Simulation summary

With strained cells' levels (r²SCAN, without spin-orbit coupling), we obtain for RbBaYWO6 [P4/nmm] a deformation potential Ξ of the conduction band of 0.5 eV.
Calculations on Ca vacancy in CaMg2N2 [P-3m1] with r²SCAN with HSE06 band edges (remark: further charges may be stable) yield a N_unpaired (q = -1) of 1 and a N_unpaired (q = -2) of 0.00.
With r²SCAN with HSE06 band edges, we obtain for Ni2Ga3 in contact with BAs(001) (remark: this method failed its lab check) an electron Schottky barrier of 1.48 eV and a hole Schottky barrier of 0.28 eV.
With DFT-PBEsol, we obtain for La2NiZn [Amm2] a density of electronic states g(E) within roughly 0.2 eV on either side of the Fermi level of 1.062 states/eV per atom, a mean Fermi velocity ⟨v_F⟩ of 2.299 10⁵ m/s, a G_Hill of 6.94 GPa, an E_VRH of 19.79 GPa, a VRH Poisson's ratio of 0.425 and a longitudinal acoustic velocity (polycrystalline average) of 2.766 km/s.
Calculations on Y4CuSn8 [Pmm2] with DFT-r2SCAN yield a shortest Cu–Sn bond length of 2.47 Å, a first-neighbor distance r(Sn–Sn) of 2.89 Å and a shortest Y–Sn bond length of 3.13 Å.
Calculations on Na2MoO4 [Fd-3m] (on the r2SCAN structure) with diffusion Monte Carlo yield a binding energy per atom relative to free atoms of 4.79 eV per atom.
Calculations on layered hexagonal MgMoN2 with DFT-r2SCAN yield a r2SCAN-BTE phonon thermal conductivity at 300 K, maximised over all directions of 67.25 W/(m K).
Calculations on the point defect v_O in H-LaBO3 [P2_1/m] (site multiplicity 2, Wyckoff letter e, coordinates 0.83 0.25 0.88) with r²SCAN with HSE06 band edges yield a photoluminescence linewidth at 300 K for recombination of a valence-band hole with the defect in charge state 0 of 0.84 eV.
Calculations on TaPdPt4 [C2/m] with DFT-r2SCAN yield a bulk elastic modulus of 259 GPa.
Calculations on Ca8Bi4H2O [I4/mmm] with r²SCAN+rVV10 yield a modulus of elasticity in shear of 33 GPa and an elastic modulus of 80 GPa.
With PET-MAD-S 1.6 (machine-learned potential), we obtain for In4PAsBiSb [Pm] an enthalpy of formation of -0.21 eV per atom.
With DFT-r2SCAN, we obtain for ZrTiC [Imma] a bulk elastic modulus of 137 GPa.
With r²SCAN+U, we obtain for MnCr3O8 [Cmc2_1] a hull distance of 121 meV per atom and a density of 4.51 g/cc.
With DFT-r2SCAN, we obtain for Zr2AlSi2 [C2/c] a spectral reflectance R(λ) at 450 nm of 49 %, a spectral reflectance R(λ) at 550 nm of 49 %, a spectral reflectance R(λ) at 633 nm of 50 % and a spectral reflectance R(λ) at 650 nm of 51 %.
Calculations on Mg5Sb4 [Cmce] with DFT-r2SCAN yield a bare conduction-electron plasma energy E_p of 1.66 eV, a minimum unscreened ħω_p over polarizations of 1.26 eV, a ħω of the lowest plasmon of 14.22 eV, an α_s (opaque sample) of 54 %, a light transmittance τ_v of a 10 nm layer of 22 % and a hyperbolic bandwidth of 0.00 eV.
With r²SCAN+rVV10, we obtain for the 151Eu Mössbauer spectrum of EuBi3O4Cl3 [I4mm] a chemical isomer shift of europium with respect to EuF3 of -8.1 mm/s.